When Ca$_{2}$Rh$_{3}$P in R$\bar{3}$m, #166 is calculated with PET-OMat-S (machine-learned potential), the unit cell volume (hexagonal axes) is 307.5 Å³ and the number of formula units Z is 3.
We ran Stillinger-Weber (force field) on HgZn3S2Te2 in P3m1 and found that its unit-cell volume is 201.1 Å³ and its number of atoms in the cell is 8.
We ran MACE-MPA-0 (machine-learned potential) on Ti$_{6}$Ga$_{2}$C in P$\bar{6}$2m, #189 and found that its volume of the unit cell is 131.6 Å³ and its number of formula units Z is 1.
We ran hybrid DFT (HSE06) on Zn$_{3}$GaAlSe$_{6}$ in R3m, #160 and found that its cell volume V (hexagonal axes) is 755.6 Å³, its number of atoms in the cell is 33 and its volume per atom is 22.90 Å³.
When NaO in P$\bar{6}$m2, #187 is calculated with hybrid DFT (HSE06), the unit cell volume is 50.92 Å³ and the number of atoms in the cell is 4.
We ran DFT-PBEsol on LiIrS$_{2}$ in P$\bar{3}$m1, #164 and found that its unit cell volume is 62.13 Å³ and its number of atoms in the cell is 4.
When CsSrSb in P6$_{3}$/mmc, #194 is calculated with HSE12, the unit-cell volume (6 atoms) is 235.5 Å³ and the volume per atom is 39.25 Å³.
When NaScCdCl$_{6}$ in P3, #143 is calculated with hybrid DFT (HSE06), the conventional cell volume (Z = 1) is 203.1 Å³.